Simulation summary

Q: What does r2SCAN+U give for holmium manganese oxide (HoMnO3) in Pnma, orthorhombic (at 300 K)?
A: The median mean free path of heat-carrying phonons is 31 nm, the median group speed of heat-conducting phonon modes is 2.8 km s⁻¹ and the thermal-conductivity-weighted median phonon lifetime is 11 ps.

Task: estimate the DFT-r2SCAN result for pekovite (SrSi2B2O8) (at 600 K).
Answer: median mean free path of heat-carrying phonons 16 nm, median group speed of heat-conducting phonon modes 3.6 km s⁻¹ and thermal-conductivity-weighted median phonon lifetime 3.7 ps

Q: What does DFT-r2SCAN give for BaC2O2N2 in R-3c, rhombohedral (at 600 K)?
A: The median mean free path of heat-carrying phonons is 8.9 nm, the median group speed of heat-conducting phonon modes is 2.1 km s⁻¹ and the thermal-conductivity-weighted median phonon lifetime is 2.7 ps.

Q: What does DFT-r2SCAN give for calcium tin oxide (Ca2SnO4) in Pbam, orthorhombic (at 600 K)?
A: The median mean free path of heat-carrying phonons is 13 nm, the median group speed of heat-conducting phonon modes is 3.5 km s⁻¹ and the thermal-conductivity-weighted median phonon lifetime is 3.4 ps.

Task: estimate the DFT-r2SCAN result for orthorhombic BiTaO4 (at 300 K).
Answer: median mean free path of heat-carrying phonons 8.8 nm, median group speed of heat-conducting phonon modes 1.9 km s⁻¹ and thermal-conductivity-weighted median phonon lifetime 5.6 ps

Q: What does DFT-r2SCAN give for orthorhombic LiTiO(PO4) (at 300 K)?
A: The median mean free path of heat-carrying phonons is 10 nm, the median group speed of heat-conducting phonon modes is 3.9 km s⁻¹ and the thermal-conductivity-weighted median phonon lifetime is 2.9 ps.

Task: estimate the DFT-r2SCAN result for gadolinium lutetium sulfide (GdLu3S6) in P21/m, monoclinic (at 300 K).
Answer: median mean free path of heat-carrying phonons 34 nm, median group speed of heat-conducting phonon modes 2.1 km s⁻¹ and thermal-conductivity-weighted median phonon lifetime 15 ps

Task: estimate the DFT-r2SCAN result for SrGeO3 in C2/c, monoclinic (at 600 K).
Answer: median mean free path of heat-carrying phonons 2.0 nm, median group speed of heat-conducting phonon modes 2.4 km s⁻¹ and thermal-conductivity-weighted median phonon lifetime 0.88 ps

Task: estimate the DFT-r2SCAN result for zircon-type TbPO4 (at 300 K).
Answer: median mean free path of heat-carrying phonons 74 nm, median group speed of heat-conducting phonon modes 3.5 km s⁻¹ and thermal-conductivity-weighted median phonon lifetime 21 ps

Task: estimate the r2SCAN+rVV10 result for bismuth indium gallium sulfide (BiIn2GaS6) in P21/m, monoclinic (at 300 K).
Answer: median mean free path of heat-carrying phonons 27 nm, median group speed of heat-conducting phonon modes 1.7 km s⁻¹ and thermal-conductivity-weighted median phonon lifetime 15 ps

Task: estimate the DFT-r2SCAN result for orthorhombic antiperovskite Ca3PN (at 300 K).
Answer: median mean free path of heat-carrying phonons 15 nm, median group speed of heat-conducting phonon modes 3.3 km s⁻¹ and thermal-conductivity-weighted median phonon lifetime 5.1 ps

Q: What does r2SCAN+U give for Ca2AlVO5 in Cm (at 600 K)?
A: The median mean free path of heat-carrying phonons is 3.6 nm, the median group speed of heat-conducting phonon modes is 3.6 km s⁻¹ and the thermal-conductivity-weighted median phonon lifetime is 1.0 ps.

Q: What does DFT-r2SCAN give for IrSe2F in C2/m, monoclinic (at 300 K)?
A: The median mean free path of heat-carrying phonons is 78 nm, the median group speed of heat-conducting phonon modes is 2.2 km s⁻¹ and the thermal-conductivity-weighted median phonon lifetime is 32 ps.

Task: estimate the DFT-r2SCAN result for Ba2SrY2Cu2PtO10 in C2/m (at 600 K).
Answer: median mean free path of heat-carrying phonons 8.8 nm, median group speed of heat-conducting phonon modes 2.4 km s⁻¹ and thermal-conductivity-weighted median phonon lifetime 3.8 ps

Task: estimate the r2SCAN+U result for Sr3LaMn2W2O12 in P1, triclinic (at 300 K).
Answer: median mean free path of heat-carrying phonons 37 nm, median group speed of heat-conducting phonon modes 2.8 km s⁻¹ and thermal-conductivity-weighted median phonon lifetime 11 ps

Q: What does r2SCAN+rVV10 give for Gd2GeI2 in P-3m1 (at 300 K)?
A: The median mean free path of heat-carrying phonons is 38 nm, the median group speed of heat-conducting phonon modes is 1.7 km s⁻¹ and the thermal-conductivity-weighted median phonon lifetime is 23 ps.